Calculated properties

Calculations on Ca5Rh2Ag2 (Cmce) with r2SCAN yield a resistivity times mean free path along worst axis of 34.3 ×10⁻¹⁶ Ω m².
Calculations on alpha-Nb$_{2}$C (Pnma) with AM05 yield a volume of 13.7 Å³ per atom.
Calculations on Ti5MnCo6 (Cmmm) with r2SCAN yield a states at the Fermi level per eV per atom of its element (Ti 3d) of 0.62, a states at the Fermi level per eV per atom of its element (Mn 3d) of 0.22 and a states at the Fermi level per eV per atom of its element (Co 3d) of 0.16.
With r2SCAN, we obtain for Zn$_{2}$GeSe$_{4}$ (I$\bar{4}$2m) a mean Bader basin volume (Zn) of 14.8 Å³, a mean Bader basin volume (Ge) of 15.8 Å³ and a mean Bader basin volume (Se) of 31.6 Å³.